Computed values

Q: What does r²SCAN with HSE06 band edges give for an interstitial H atom in RbSn2(PO4)3 (R-3) (under the most favorable growth conditions for the defect)?
A: The formation energy for EF in the middle of the band gap is 0.70 eV.

Q: What does r²SCAN give for VW7 (P4/mmm)?
A: The unscreened Drude plasma frequency ħω_p is 6.65 eV, the unscreened plasma energy (minimum over polarisation directions) is 6.55 eV, the lowest-energy plasmon is 10.42 eV, the plasmonic quality factor −ε1/ε2 at 633 nm is 0.04, the solar absorptance of an opaque sample is 38 % and the visible transmittance T_vis at a film thickness of 10 nm is 19 %.

Q: What does r²SCAN give for Ti7Ni (I4/mmm)?
A: The volume is 16.1 A^3/atom.

Q: What does r²SCAN+rVV10 give for MgBi2 (Cmcm)?
A: The interband part of Im ε(ω) at a photon energy of 3 eV is 17 and the interband part of Im ε(ω) at a photon energy of 5 eV is 7.3.